DFT results

formula	symmetry	system	functional	result
PdSnS<sub>2</sub>	No. 166	lattice fixed to that of PdSnSe<sub>2</sub>	SG4	average DOS within approximately ±0.2 eV of the Fermi level 0.712 states/eV per atom; mean carrier speed at the Fermi energy 5.485 10⁵ m/s
Zr<sub>6</sub>InBi	No. 200	-	GGA-PBEsol	average DOS within approximately ±0.2 eV of the Fermi level 1.368 states/eV per atom; Hill shear modulus 37.36 GPa; E<sub>Hill</sub> 100.3 GPa; elastic constant C<sub>11</sub> 192.1 GPa; elastic constant C<sub>12</sub> 63.38 GPa; elastic constant C<sub>44</sub> 25.54 GPa
TiTaNi<sub>2</sub>Si<sub>2</sub>	No. 38	-	WC	average DOS within approximately ±0.2 eV of the Fermi level 0.619 states/eV per atom
Lu2Pd2PBiO2	P4mm	-	optB88-vdW	average DOS within approximately ±0.2 eV of the Fermi level 0.630 states/eV per atom